Simulation summary

[DFT-r2SCAN] SrLaNi4Si2 (space group P-6m2, no. 187): elastic constant (C11) = 206 GPa, elastic constant (C12) = 74.5 GPa, elastic constant (C13) = 46.8 GPa, elastic constant (C33) = 142 GPa, elastic constant (C44) = 19.9 GPa